We ran CHGNet 0.3.0 (machine-learned potential) on Li8VO6 (space group R-3) and found that its volume of the conventional unit cell (hexagonal axes) is 382.0 Å³, its number of formula units Z is 3 and its volume per atom is 8.489 Å³.

We ran r²SCAN+rVV10 on HfSc3O (space group #123) and found that its cell volume (Z = 1) is 92.40 Å³ and its volume per atom is 18.48 Å³.

When EuSb2O4I (space group P4/mmm) is calculated with HSE06, the cell volume is 140.0 Å³ and the number of atoms in the cell is 8.

We ran LDA on WCo (space group Pmma) and found that its unit cell volume is 49.62 Å³ and its number of atoms in the cell is 4.

We ran PBE on NiMnSTe (space group #156) (remark: doubtful) and found that its conventional cell volume (4 atoms) is 70.61 Å³.

When ferripyrophyllite (FeSi2O6H) (space group #2) is calculated with r²SCAN+U+rVV10, the unit cell volume (Z = 2) is 221.8 Å³.

We ran WC on WZrN (space group #129) and found that its conventional cell volume (6 atoms) is 85.56 Å³ and its volume per atom is 14.26 Å³.

We ran r²SCAN on AlTi2HfN (space group #63) and found that its volume of the conventional unit cell (Z = 4) is 295.1 Å³.

We ran MACE-MPA-0 (machine-learned potential) on RuNbB (space group #189) and found that its unit cell volume (Z = 3) is 111.0 Å³.

We ran r²SCAN on SnPb2MgTe4 (space group #10) and found that its volume of the unit cell (8 atoms) is 257.0 Å³.

We ran MACE-MPA-0 (machine-learned potential) on ZnMgSe2 (space group #160) and found that its volume of the conventional unit cell (hexagonal axes) is 305.7 Å³ and its number of formula units Z is 3.

When LaPt5As (space group R-3m) is calculated with r²SCAN, the volume of the unit cell (hexagonal axes) is 758.1 Å³, the number of formula units Z is 6 and the volume per atom is 18.05 Å³.

We ran r²SCAN on ZnNa2 (space group #140) and found that its unit cell volume (Z = 4) is 313.6 Å³.

When Mg2PoTe (space group #55) is calculated with r²SCAN+rVV10, the cell volume V is 559.0 Å³ and the number of formula units Z is 4.

When Pb4GeS4Se (space group #160) is calculated with r²SCAN, the cell volume (hexagonal axes, Z = 3) is 779.8 Å³.

We ran HSE06 on Ni3Ru4Ir (space group #10) and found that its conventional cell volume is 99.77 Å³, its number of atoms in the cell is 8 and its volume per atom is 12.47 Å³.

We ran PBEsol on BiGa2Rh4V4Sb (space group #82) and found that its unit-cell volume is 410.7 Å³, its number of atoms in the cell is 24 and its volume per atom is 17.11 Å³.

When GaBP2 (space group P-4m2) is calculated with PBEsol, the unit cell volume (4 atoms) is 61.81 Å³.

When Zn4Be7Ni (space group #166) is calculated with r²SCAN, the cell volume V (hexagonal axes) is 358.2 Å³, the number of atoms in the cell is 36 and the volume per atom is 9.950 Å³.

When Cu2InGaO4 (space group P-6m2) is calculated with HSE06, the unit cell volume (16 atoms) is 197.5 Å³.

We ran HSE06 on NbAg2CsO4 (space group #121) and found that its cell volume V is 292.0 Å³ and its number of atoms in the cell is 16.

When AlIn2PAs2 (space group #8) is calculated with LDA, the unit-cell volume is 297.2 Å³, the number of atoms in the cell is 12 and the volume per atom is 24.77 Å³.

We ran PBEsol on Ga3PtLa (space group #107) and found that its cell volume is 196.1 Å³ and its number of formula units Z is 2.

When MnTl2CsI8 (space group #10) is calculated with r²SCAN+U+rVV10, the unit cell volume is 454.3 Å³, the number of atoms in the cell is 12 and the volume per atom is 37.86 Å³.